DFT results

[PET-OMat-S (machine-learned potential)] AgAu₂Sn [Pmm2, #25]: conventional cell volume (Z = 2) = 156.9 Å³
[rVV10] ZrNiBi [Cmcm, #63]: conventional cell volume = 273.8 Å³, number of atoms in the cell = 12
[r2SCAN] Hf4AlSnN2 [P-6m2]: conventional cell volume (8 atoms) = 128.6 Å³
[PBEsol] CaPtCuGa₂ [I4̄m2, #119]: conventional cell volume = 177.9 Å³, number of formula units Z = 2
[r2SCAN] Hf(P₂S₆)₂ [I4₁/a, #88]: conventional cell volume (Z = 4) = 1609 Å³
[rev-vdW-DF2] HoHBr₂ [P6₃/mmc, #194]: conventional cell volume (8 atoms) = 173.1 Å³, volume per atom = 21.64 Å³
[PBEsol] CsI₂Cl [R3̄m, #166]: conventional cell volume (hexagonal axes, Z = 3) = 505.3 Å³
[MACE-MPA-0 (machine-learned potential)] Zr₃HfO₈ [P4̄m2, #115]: conventional cell volume = 139.8 Å³, number of formula units Z = 1
[r2SCAN] wurtzite cadmium sulphide [P6₃mc, #186]: conventional cell volume (4 atoms) = 101.9 Å³
[r2SCAN+rVV10] LaYBi2 [R-3m]: conventional cell volume (hexagonal axes, 12 atoms) = 404.4 Å³, volume per atom = 33.70 Å³
[r2SCAN] Ho₅NiPb₃ [P6₃/mcm, #193]: conventional cell volume (Z = 2) = 473.0 Å³
[PBE+U] Li₂CuMn₃O₈ [R3̄m, #166]: conventional cell volume (hexagonal axes) = 433.0 Å³, number of atoms in the cell = 42
[r2SCAN+rVV10] potassium hexachlorohafnate (K₂HfCl₆) [Fm3̄m, #225]: conventional cell volume = 967.3 Å³, number of formula units Z = 4, volume per atom = 26.87 Å³
[optB86b-vdW] H5O2I [C2/m]: conventional cell volume = 208.8 Å³, number of atoms in the cell = 16
[SevenNet-0 (machine-learned potential)] Mg₂CaSn₂S₅ [I4/mmm, #139]: conventional cell volume (20 atoms) = 448.3 Å³
[CHGNet 0.3.0 (machine-learned potential)] CuInSSe [I212121]: conventional cell volume (16 atoms) = 375.7 Å³
[PET-OMat-S (machine-learned potential)] ordered Mg₀.₂₅Zn₀.₇₅Se [P3m1, #156]: conventional cell volume (8 atoms) = 195.6 Å³
[r2SCAN] PaSO [F4̄3m, #216]: conventional cell volume = 219.0 Å³, number of formula units Z = 4, volume per atom = 18.25 Å³
[LDA] Sn3SiGe4 [P-43m]: conventional cell volume = 203.1 Å³, number of atoms in the cell = 8, volume per atom = 25.39 Å³
[mBEEF] Cu₃Ga [Fm3̄m, #225]: conventional cell volume = 194.1 Å³, number of atoms in the cell = 16
[LDA] InScO₂ [R3̄m, #166]: conventional cell volume (hexagonal axes, 12 atoms) = 178.7 Å³, volume per atom = 14.89 Å³
[MACE-MPA-0 (machine-learned potential)] Sn₂C₃Si₃ [P3m1, #156]: conventional cell volume = 129.2 Å³, number of formula units Z = 1
[PBE+D3] zinc-blende AlP [F-43m]: conventional cell volume (Z = 4) = 166.4 Å³, volume per atom = 20.80 Å³
[r2SCAN] Sc₅Ge₂ [Ibam, #72]: conventional cell volume = 3004 Å³, number of atoms in the cell = 140